First-principles data

With r2SCAN+rVV10, we obtain for C14H12CuN4O4 (P21/c) a density of states effective mass for electrons of 15 m₀, an effective density of states for electrons at T = 300 K of 1.4e+21 cm⁻³, a gap to the next-higher conduction band in the same spin channel of 0.00 eV, an energy separation to the opposite-spin conduction band minimum of 1.25 eV, a m*_DOS,h of 13 m₀ and a 300 K effective density of valence-band states NV of 1.1e+21 cm⁻³.

Calculations on rhombohedral Ti₅MoC₂N₄ (R3m) with r2SCAN yield an enthalpy of formation of -1.48 eV per atom.